Computed values

DFT-r2SCAN run on tetragonal ordered Zr0.2Ti0.8Mn [No. 123] finished: 4d orbital population per Zr atom (occupied states) = 3.3, Zr 4d-band center vs. EF (occupied states) = -1.85 eV, 3d orbital population per Ti atom (occupied states) = 3.0, Ti 3d-band center vs. EF (occupied states) = -1.70 eV, 3d orbital population per Mn atom (occupied states) = 5.8, Mn 3d-band center vs. EF (occupied states) = -2.18 eV
DFT-r2SCAN run on hexagonal Ta6CrGa2 [No. 189] finished: 4p orbital population per Ga atom (occupied states) = 2.5, Ga 4p-band center vs. EF (occupied states) = -3.04 eV